We ran GGA-PBEsol on MnFePtNi9 [P4mm, no. 99] and found that its unit cell volume is 132.5 Å³, its number of atoms in the cell is 12 and its volume per atom is 11.04 Å³.

We ran r²SCAN on YbSiAs2 [I-42d, no. 122] and found that its unit cell volume is 374.9 Å³, its number of atoms in the cell is 16 and its volume per atom is 23.43 Å³.

We ran PET-OMat-S (machine-learned potential) on Al3In2As2Sb3 [Cm] and found that its cell volume is 596.0 Å³ and its number of atoms in the cell is 20.

We ran r²SCAN on Ca2Mg3Pd [R-3m, no. 166] and found that its unit-cell volume (hexagonal axes) is 442.6 Å³ and its number of atoms in the cell is 18.

We ran HSEsol on Cs3TaSe4 [I-42m] and found that its cell volume is 788.6 Å³, its number of atoms in the cell is 16 and its volume per atom is 49.29 Å³.

When γ-MoC [P-6m2] is calculated with r²SCAN, the unit cell volume (Z = 1) is 20.68 Å³ and the volume per atom is 10.34 Å³.

When cobalt arsenide sulfide (CoAsS) [Pmn2_1, no. 31] is calculated with optB88-vdW, the unit cell volume (6 atoms) is 90.52 Å³.

We ran rVV10 on HfTiTe4 [P2/c, no. 13] and found that its unit cell volume is 356.2 Å³ and its number of formula units Z is 2.

When Cs3RbMg2Cl8 [P-3m1] is calculated with r²SCAN+rVV10, the volume of the unit cell is 485.8 Å³ and the number of atoms in the cell is 14.

When CdCrGe [Pnma, no. 62] is calculated with GGA-PBE, the unit-cell volume is 219.8 Å³, the number of formula units Z is 4 and the volume per atom is 18.32 Å³.

We ran r²SCAN on CaMg3Au4 [P4/mmm] and found that its conventional cell volume (8 atoms) is 152.9 Å³ and its volume per atom is 19.11 Å³.

When Mg2PtAg [P4/mmm, no. 123] is calculated with r²SCAN, the unit-cell volume (4 atoms) is 66.17 Å³.